[DFT (r2SCAN)] Mg3Sc2Ru (P4/mmm): lattice constant a = 3.245 Å, lattice constant c = 11.91 Å